DFT results

monoclinic SrNb₂C₂ in P2/m was studied in r²SCAN, where its volume of the conventional unit cell equals 87.98 Å³ and its number of atoms in the cell equals 5.
anatase (TiO₂) was studied in HSE06+D3, where its cell volume (Z = 4) equals 133.0 Å³ and its volume per atom equals 11.08 Å³.